Calculated properties

r2SCAN meta-GGA gives AgAlGe (silver aluminum germanide) [Ama2, No. 40] a cell volume of 211.8 Å³ and a number of atoms in the cell of 12.

r2SCAN meta-GGA gives MnCoGe2 (manganese cobalt germanide) [P2_1, No. 4] a volume of the unit cell (Z = 2) of 104.1 Å³.

r2SCAN meta-GGA gives Ni2InSnBi2 intermetallic [P4_2/mcm, No. 132] a cell volume V (Z = 2) of 264.6 Å³.

r2SCAN meta-GGA gives Ag2PbSnS2Se2 [C2, No. 5] a cell volume V of 419.0 Å³ and a number of atoms in the cell of 16.

DFT (PBEsol) predicts that RhBiS (rhodium bismuth sulfide) [P2_13, No. 198] has a unit cell volume of 230.6 Å³, a number of atoms in the cell of 12 and a volume per atom of 19.21 Å³.

r2SCAN meta-GGA gives BaLi2HfSe4 (barium lithium hafnium selenide) [I-42m, No. 121] a unit cell volume of 436.3 Å³ and a number of atoms in the cell of 16.

r2SCAN meta-GGA predicts that YNi4Cd intermetallic [F-43m, No. 216] has a volume of the conventional unit cell (Z = 4) of 339.2 Å³.

WC gives W2C [Pbcn] a volume of the unit cell (Z = 4) of 149.2 Å³ and a volume per atom of 12.43 Å³.

r²SCAN+rVV10 predicts that RbGaAl2I8 (rubidium gallium aluminum iodide) [P-3, No. 147] has a unit cell volume of 499.8 Å³ and a number of atoms in the cell of 12.

MACE-MPA-0 (machine-learned potential) gives CaSrHf2O6 (calcium strontium hafnium oxide) [P4/mmm, No. 123] a unit cell volume of 140.0 Å³ and a number of formula units Z of 1.

DFT (PBEsol) gives Ir2Si (iridium silicide) [Fm-3m, No. 225] a unit-cell volume (Z = 4) of 175.1 Å³ and a volume per atom of 14.59 Å³.

r2SCAN meta-GGA gives YSc(PO4)2 [I-4m2, No. 119] a cell volume V of 270.2 Å³ and a number of formula units Z of 2.